Simulation summary

Formula; Space group; Theory; Result
ScNiIrIn; F-43m; r2SCAN meta-GGA; states at Fermi level with spin-orbit coupling 0.59 per eV per atom
TaPt2Zn; P4/mmm; r2SCAN meta-GGA; "states at Fermi level with spin-orbit coupling 0.34 per eV per atom; cohesive energy with spin-orbit coupling 5.50 eV/atom"
Hf4C2SeS; P-6m2; r2SCAN meta-GGA; states at Fermi level with spin-orbit coupling 0.14 per eV per atom
SnAu2Ca2; Immm; r2SCAN meta-GGA; states at Fermi level with spin-orbit coupling 0.26 per eV per atom